DFT results

| Formula | Functional | Remark | Vibrational entropy at 300 K [k_B per atom] | Zero-point energy [meV/atom] |
|---|---|---|---|---|
| amorphous Ge–As–Se (13 at.% Ge, 35 at.% As and 52 at.% Se) | r2SCAN+rVV10 | a learned potential made the glass | 4.86 | 27.7 |
| amorphous Al-Mg-O-N (cation ratio Al:Mg = 75:25, N/(N+O) = 0.1) | r2SCAN+rVV10 | a learned potential made the glass | 1.65 | 87.7 |
| amorphous In–Si–Te–Se (14 at.% In, 29 at.% Si, 38 at.% Te and 19 at.% Se) | r2SCAN+rVV10 | a learned potential made the glass | 4.87 | 31.2 |
| amorphous Ta0.54Ti0.36Si0.1Ox | r2SCAN+rVV10 | a learned potential made the glass | 2.21 | 76.1 |